Pb2SrCaSe4 (lead strontium calcium selenide) [No. 10] was studied in PBEsol, where its volume of the conventional unit cell equals 226.1 Å³ and its number of formula units Z equals 1.

PuSe [Pm-3m] was studied in PBEsol, where its unit cell volume (Z = 1) equals 43.46 Å³.